TaGeAs (space group P4/nmm) | DFT (r2SCAN) | total spin moment: 0.00 μB per formula unit
tetragonal CoCuPd₄ (space group P4/mmm) | DFT (r2SCAN) | total spin moment: 2.90 μB per formula unit
triclinic ClCoF₂ (space group P1̄) | r2SCAN+U+rVV10 | total spin moment: 0.00 μB per formula unit
tetragonal Ag₂Ge₂Sr (space group I4/mmm) | DFT (r2SCAN) | total spin moment: 0.00 μB per formula unit
orthorhombic Al₄Co₂FeMn (space group Imm2) | DFT (r2SCAN) | total spin moment: 0.00 μB per formula unit
double perovskite LuO₆RuSr₂ | DFT (r2SCAN) | total spin moment: 0.00 μB per formula unit
rhombohedral In₃Na₂Zn (space group R3̄m) | DFT (r2SCAN) | total spin moment: 0.00 μB per formula unit
rhombohedral CuMnP (space group R3̄m) | DFT (r2SCAN) | total spin moment: 0.00 μB per formula unit
trigonal Co₄Ge₂Ni₃ (space group P3̄m1) | DFT (LDA) (remark: another spin order may be lower) | total spin moment: 4.07 μB per formula unit
orthorhombic FeS₅Sn₂ (space group C222₁) | DFT (r2SCAN) | total spin moment: 0.00 μB per formula unit
AuSiP (space group P63mc) | r2SCAN+rVV10 | total spin moment: 0.00 μB per formula unit
orthorhombic CoHfSi (space group Pnma) | DFT (r2SCAN) | total spin moment: 0.8 μB per formula unit